## Ag2Sn3Br8 (C2/m)
r2SCAN+rVV10 results
volume of the unit cell (26 atoms): 827.3 Å³

## orthorhombic ordered InI0.5Cl0.5 (Amm2)
r²SCAN results
volume of the unit cell (8 atoms): 273.9 Å³